{"compound": "TiWO4", "space_group": "Pc", "method": "PBE", "volume of the unit cell (12 atoms) [Å³]": 123.5}
{"compound": "NbWS4", "space_group": "P-6m2", "method": "GFN1-xTB (tight binding)", "volume of the unit cell [Å³]": 100.8, "number of formula units Z": 1, "volume per atom [Å³]": 16.80}
{"compound": "Mg2TeSe", "space_group": "P4/mmm", "method": "r2SCAN", "volume of the unit cell [Å³]": 94.12, "number of formula units Z": 1}
{"compound": "Co9InSn2", "space_group": "P4/mmm", "method": "PET-OMat-S (machine-learned potential)", "volume of the unit cell [Å³]": 157.3, "number of atoms in the cell": 12}
{"compound": "Ge4SeTe3", "space_group": "P4/mmm", "method": "rSCAN", "volume of the unit cell [Å³]": 206.0, "number of formula units Z": 1}
{"compound": "ZrFe3", "space_group": "R3m", "method": "r2SCAN", "volume of the unit cell (hexagonal axes) [Å³]": 513.0, "number of formula units Z": 9}
{"compound": "IrNi2Si4", "space_group": "R-3m", "method": "GFN1-xTB (tight binding)", "volume of the unit cell (hexagonal axes) [Å³]": 323.0, "number of formula units Z": 3}
{"compound": "Rb2NaInBr4", "space_group": "P2/m", "method": "PET-OMat-S (machine-learned potential)", "volume of the unit cell (8 atoms) [Å³]": 303.1}
{"compound": "InGa3Se4", "space_group": "Cm", "method": "SevenNet-0+D3(BJ) (machine-learned potential)", "volume of the unit cell [Å³]": 416.5, "number of formula units Z": 2}
{"compound": "Rb3CaNb4(PO4)8", "space_group": "P1", "method": "PBEsol", "volume of the unit cell [Å³]": 759.8, "number of formula units Z": 1}
{"compound": "SrPd8Ga4", "space_group": "I4/mmm", "method": "r2SCAN", "volume of the unit cell (Z = 2) [Å³]": 418.1}
{"compound": "Ag3VSe2S2", "space_group": "Cmm2", "method": "r2SCAN+rVV10", "volume of the unit cell (16 atoms) [Å³]": 430.6}
{"compound": "Cu3VS4", "space_group": "P-43m", "method": "HSE06", "volume of the unit cell [Å³]": 162.6, "number of formula units Z": 1}
{"compound": "AlB6N4As3", "space_group": "Cm", "method": "AM05", "volume of the unit cell [Å³]": 263.6, "number of formula units Z": 2}
{"compound": "rock-salt LaSe", "space_group": "Fm-3m", "method": "LDA", "volume of the unit cell (Z = 4) [Å³]": 214.0}
{"compound": "LiCuGa2SeS3", "space_group": "P1", "method": "SevenNet-0 (machine-learned potential)", "volume of the unit cell [Å³]": 163.5, "number of formula units Z": 1, "volume per atom [Å³]": 20.44}
{"compound": "Be2CuScTe4", "space_group": "Fmm2", "method": "PBEsol", "volume of the unit cell (Z = 4) [Å³]": 819.2, "volume per atom [Å³]": 25.60}
{"compound": "Sr5Ca3Si4", "space_group": "Pm", "method": "r2SCAN", "volume of the unit cell [Å³]": 372.6, "number of formula units Z": 1, "volume per atom [Å³]": 31.05}
{"compound": "Rb2SrZn2Se2S2", "space_group": "Cm", "method": "PBEsol", "volume of the unit cell [Å³]": 490.1, "number of formula units Z": 2}
{"compound": "AgMnInCl6", "space_group": "P4_2nm", "method": "r2SCAN+U", "volume of the unit cell (Z = 2) [Å³]": 439.9, "volume per atom [Å³]": 24.44}
{"compound": "Rh2CoGe", "space_group": "I4/mmm", "method": "r2SCAN", "volume of the unit cell (Z = 2) [Å³]": 105.4}
{"compound": "Co3Mn2Cr3O16", "space_group": "Cm", "method": "r2SCAN+U", "volume of the unit cell [Å³]": 480.5, "number of formula units Z": 2}
{"compound": "Ba2SrCr2O6", "space_group": "I4/mmm", "method": "r2SCAN+U", "volume of the unit cell (22 atoms) [Å³]": 324.1, "volume per atom [Å³]": 14.73}
{"compound": "RbCuGe2", "space_group": "P4_2/mmc", "method": "AM05", "volume of the unit cell (Z = 2) [Å³]": 363.2}